HSE06 hybrid DFT run on K2BaCaSb2 (Pmc21) finished: calculated least direct gap = 1.78 eV, calculated band gap with spin-orbit coupling = 1.62 eV, calculated least direct gap with spin-orbit coupling = 1.65 eV
r2SCAN+rVV10 run on PbYBiZrO6 (P4bm), (110) surface finished: surface energy = 1.16 J/m²
HSE06 hybrid DFT run on zinc-blende ZnSe, titanium interstitial (Ti(i)) (remark: further charges may be stable) finished: zero phonon line (hole capture at charge +1) = 1.60 eV, relaxation energy (hole capture at charge +1) = 0.27 eV, mean phonon energy (hole capture at charge +1) = 25 meV, lower bound on the Huang Rhys factor (hole capture at charge +1) = 10.7, classical barrier to nonradiative capture (hole capture at charge +1) = 1.63 eV, emission peak if radiative (hole capture at charge +1) = 1.33 eV
r2SCAN meta-GGA run on Ba3ZrF10 (Cmcm) finished: energy above hull = 3 meV/atom, cohesive energy = 5.68 eV/atom, density = 5.17 g/cm³
r2SCAN meta-GGA run on Cu2HgO3 (C2/c) finished: formation energy = -0.58 eV per atom
r2SCAN with HSE06 band edges run on β-HfMo2O8 (C2/c), Hf vacancy finished: zero phonon line (hole capture at charge -2) = 2.24 eV, classical barrier to nonradiative capture (hole capture at charge -2) = 0.25 eV, emission width at 300 K (hole capture at charge -2) = 0.60 eV
HSE06 hybrid DFT run on cubic diamond (C), carbon–boron complex (C(i)–B(C)) (remark: shallow levels aren't counted) finished: highest stable charge = 1 e, lowest stable charge = -2 e
HSE06 hybrid DFT run on Ta2Mo2C3(010) surface (C2/m), 6.2 Å thick film (remark: doubtful: it includes the strain energy of another functional's geometry) finished: surface energy = 3.55 J/m²
DFT (PBEsol) run on Li2Ga2SeTe3 (C2) finished: lowest optical phonon at the zone centre (negative if imaginary) = 47.72 cm⁻¹, mean electronic relative permittivity = 7.324, long-wavelength refractive index (mean over directions) = 2.706
r2SCAN+rVV10 shifted to the HSE06 gap run on K2MgBr3F (Immm) finished: refractive index at long wavelengths = 1.68, electronic permittivity = 2.83, refractive index at 589 nm = 1.70, birefringence at long wavelengths = 0.066, birefringence at 589 nm = 0.071, Abbe number = 42
r2SCAN meta-GGA run on BaGeF (R-3m) finished: volume = 24.0 Å³ per atom
r2SCAN meta-GGA run on Au6Ge2Sb (C2/m) finished: shear modulus = 18.2 GPa, Young's modulus = 51.5 GPa, Poisson ratio = 0.42, density = 13.4 g/cm³, hydrostatic bulk modulus = 103 GPa, universal anisotropy index = 4.2
r2SCAN with spin–orbit coupling run on Sc2TiTe4 (C2/m) finished: orbital moments (spins along [−0.36 0.35 1], Ti) = -0.010 μB, orbital moments (spins along [0.51 −0.30 1], Ti) = -0.031 μB
HSE06 hybrid DFT run on Na2HgSe2 (C2/m) finished: calculated band gap = 2.53 eV
r2SCAN meta-GGA run on ZrMoMn (Imma) finished: bulk modulus = 149 GPa
r2SCAN+SOC run on RbNaPtF6 (P312) finished: calculated band gap = 3.09 eV
r2SCAN with HSE06 band edges run on Ta9VO25 (I-4), Ta vacancy, site 8g at 0.12 0.68 1.0 (remark: further charges may be stable) finished: unpaired electrons (charge +2) = 1, unpaired electrons (charge -1) = 2, unpaired electrons (charge -5) = 0.00
r2SCAN meta-GGA run on CuAlBPN4 (I-4) finished: density = 4.53 g/cm³, cohesive energy = 5.25 eV/atom
r2SCAN+rVV10 run on LiV3Te4(11-20) surface (P63/mmc) finished: surface energy = 0.71 J/m²
r2SCAN+D3(BJ) run on Ag8CuSn3 (P3m1), external pressure of 2 GPa finished: density = 9.639 g/cm³, mean distance to the nearest neighbour = 2.824 Å, shortest distance from Cu to its first shell of neighbours = 2.615 Å, longest distance from Cu to its first shell of neighbours = 2.620 Å, change in volume = -2.539 %
r2SCAN+rVV10 run on chalcopyrite AgGaTe2 finished: field gradient Vzz (Te) = -28.5 ×10²¹ V/m², field gradient's asymmetry (Te) = 0.78
r2SCAN meta-GGA run on CuTe/GaN(10-10) finished: interface energy = 1.61 J/m²
r2SCAN meta-GGA run on Sr2ZnSi3 (Fmmm) finished: states at the Fermi level = 0.39 per eV per atom
r2SCAN+rVV10 run on wolframite-type NiMoO4 (remark: not the ground state) finished: magnetic moment = 0.33 μB per atom
r2SCAN meta-GGA run on TaMnGaC (P63mc) finished: interband ε2 (0.5 eV) = 54, interband ε2 (0.75 eV) = 46, interband ε2 (1 eV) = 28, interband ε2 (1.25 eV) = 28, interband ε2 (1.5 eV) = 23, interband ε2 (2 eV) = 21
r2SCAN meta-GGA run on ZnNbO3F (C2/m), (001) surface, ending in O over O and ZnNbF finished: outer atoms move out from slab middle (O) = -0.09 Å
r2SCAN+rVV10 run on La8As3PSe4 (R-3m) finished: interband ε2 (0.5 eV) = 3.4, interband ε2 (0.75 eV) = 1.5, interband ε2 (1 eV) = 0.62, interband ε2 (1.25 eV) = 0.34, interband ε2 (1.5 eV) = 0.28, interband ε2 (2 eV) = 0.95
r2SCAN+U run on Ba6Y2Co4O15 (P2/c) finished: energy above hull = 0.0 meV/atom, density = 5.62 g/cm³
r2SCAN meta-GGA run on Sr3La4O9 (Cc) (remark: signs depend on the cell's orientation) finished: second-harmonic coefficient (d11) = -1.96 pm/V, second-harmonic coefficient (d33) = -0.73 pm/V, second-harmonic coefficient (d12) = 0.31 pm/V, second-harmonic coefficient (d13) = 0.20 pm/V, second-harmonic coefficient (d32) = -0.18 pm/V, second-harmonic coefficient (d31) = -0.11 pm/V
r2SCAN with spin–orbit coupling run on Pb2TmSbO6 (R-3), holes finished: Seebeck coefficient at 900 K (doping 1e+18 per cm³) = 782 μV/K, Seebeck coefficient at 900 K (doping 1e+19 per cm³) = 584 μV/K, Seebeck coefficient at 900 K (doping 1e+20 per cm³) = 387 μV/K, Seebeck coefficient at 900 K (doping 1e+21 per cm³) = 196 μV/K
r2SCAN meta-GGA run on Li3Pd3Zn2 (R3m) finished: volume = 13.6 Å³ per atom
r2SCAN meta-GGA run on LuBiO3 (Pnma), temperature: 300 K finished: cubic forces at classical thermal displacements percent of harmonic = 17, four phonon percent of heat carrying phonons scattering = 9, tunnelling percent of conductivity = 7